DFT results

Formula, Symmetry, Functional, Electron density of states mass [m_e], Effective density of conduction states at 300 K [per cm³], Distance to the next conduction band [eV], Hole mass [m_e], Hole density of states mass [m_e], Effective density of valence states at 300 K [per cm³]
LiPr(SO4)2, "P21/c, no. 14", r²SCAN, 4.6, 2.5e+20, 0.00, 9.7, 6.0, 3.7e+20
C12H13NO, "P21, no. 4", r2SCAN+rVV10, 2.6, 1e+20, 0.31, 3.2, 6.9, 4.6e+20